Task: estimate the r2SCAN meta-GGA result for RbNa2H3 in Immm.
Answer: electron m* (∥ a) 0.50 m_0, b-axis electron effective mass 0.85 m_0 and c-axis electron effective mass 1.6 m_0

Q: What does r2SCAN meta-GGA give for Ti8ZnC4 in C2/m?
A: The Ti-3d N(EF) per eV per Ti atom is 0.80, the Zn-3d N(EF) per eV per Zn atom is 0.012 and the C-2p N(EF) per eV per C atom is 0.052.

Q: What does r2SCAN meta-GGA give for ZrTiNb2 in P4mm?
A: The mean Zr Bader volume is 19.4 Å^3, the mean Ti Bader volume is 15.3 Å^3 and the mean Nb Bader volume is 21.1 Å^3.

Task: estimate the r2SCAN meta-GGA result for Zn5O4 in P3m1.
Answer: D_calc 5.84 g/cm3, E_compound − E_competing phases 30 meV/atom, atomization energy per atom 3.50 eV/atom and total density of states (TDOS) at EF 0.05 per eV per atom

Q: What does r2SCAN meta-GGA give for TaCu5Au4 in P4/mmm?
A: The worst-axis resistivity scaling figure of merit ρ0 × λ is 33.2 ×10⁻¹⁶ Ω m².

Task: estimate the r2SCAN meta-GGA result for Y2Pd2O7 in Fd-3m.
Answer: rms vibrational amplitude of yttrium along a single axis at T = 0 K 0.036 Å, rms vibrational amplitude of palladium along a single axis at T = 0 K 0.028 Å and rms vibrational amplitude of oxygen along a single axis at T = 0 K 0.052 Å

Task: estimate the LDA+U result for Cu3VSe3Te in R3m (lattice fixed to that of Cu3VS3Te).
Answer: calculated Eg (direct) 1.228 eV

Q: What does a thermal average over PBEsol's bands (fitted to HSE06's) give for MgCdZn2S4 in I-4 (carriers: electrons)?
A: The electron conductivity effective mass (HSE06) is 0.226 m_0.

Q: What does r2SCAN meta-GGA give for CuMgO2 in I41/amd (T/K = 600)?
A: The frequency at 50% cumulative lattice thermal conductivity for 100 nm grains is 118 1/cm and the frequency at 90% cumulative lattice thermal conductivity for 100 nm grains is 370 1/cm.

Task: estimate the DFT (PBEsol) result for C15 LaCo2.
Answer: minimum optical phonon frequency ω_min at the Γ point (imaginary modes negative) 107.2 1/cm

Q: What does r2SCAN+U give for PrCrTeO6 in P-31c (T/K = 600)?
A: The median mean free path of heat-carrying phonons is 9.8 nm, the median phonon group velocity (heat-carrying modes) is 2.7 km/s and the τ_median of heat-conducting phonons is 4.0 ps.

Task: estimate the r2SCAN meta-GGA result for C10H18O10Sr in P-1.
Answer: r2SCAN-calculated gap in the absence of spin-orbit effects 5.08 eV